r²SCAN+rVV10 run on NaNb2Se4 [Pnnm] finished: density = 5.50 g/cm³, cohesive energy = 4.79 eV/atom, states at Fermi level = 0.50 per eV per atom
GGA-PBEsol run on zinc blende CdTe [#216], (110)-plane biaxial strain: -1% finished: density = 5.862 g/cm³, mean distance to the nearest neighbour = 2.803 Å, shortest distance from Cd to its first shell of neighbours = 2.803 Å, longest distance from Cd to its first shell of neighbours = 2.809 Å, strain normal to the (110) plane = 0.949 % [measured: unstrained CdTe (F-43m): density = 5.85 g/cm³ (300 K)]